DFT results

r2SCAN+rVV10 run on La₁₂Co₅Rh in C2/m finished: states at the Fermi level = 1.00 per eV per atom
r²SCAN run on Mg₂Pd₃Zn₂ in Cmmm finished: states at the Fermi level = 0.28 per eV per atom
r²SCAN run on MgIrPd₂B in P4/mmm finished: states at the Fermi level = 0.095 per eV per atom
r²SCAN run on Ba₂PdAg in P4/mmm finished: states at the Fermi level = 0.54 per eV per atom
r²SCAN run on YSc6S8 in Fm-3m finished: states at the Fermi level = 0.38 per eV per atom
r²SCAN run on copper ditelluride (CuTe₂) in Pa-3 finished: states at the Fermi level = 0.60 per eV per atom
r²SCAN run on YPdPtAl in P6₃mc finished: states at the Fermi level = 0.51 per eV per atom
r²SCAN run on Sc₅Ti₃N₈ in R-3m finished: states at the Fermi level = 0.27 per eV per atom
r²SCAN run on Sr₂Pd₄Zn₅ in Fmmm finished: states at the Fermi level = 0.29 per eV per atom
r²SCAN run on La₂Au₄InGa₃ in P-4m2 finished: states at the Fermi level = 0.55 per eV per atom
r2SCAN+rVV10 run on NbVTe4 in P2/m finished: states at the Fermi level = 0.29 per eV per atom
r²SCAN run on MgTi₃Zn₆ in P2₁/m finished: states at the Fermi level = 0.35 per eV per atom
r²SCAN run on Ca₃Cu₂Ge₃ in Cmcm finished: states at the Fermi level = 0.37 per eV per atom
r2SCAN+rVV10 run on Y₂AgBi₄ in P-4m2 finished: states at the Fermi level = 0.44 per eV per atom
r²SCAN run on Sc₂HfCo₉ in R-3m finished: states at the Fermi level = 1.14 per eV per atom
r²SCAN run on Ni₈Pt₂Sb in C2/m finished: states at the Fermi level = 1.17 per eV per atom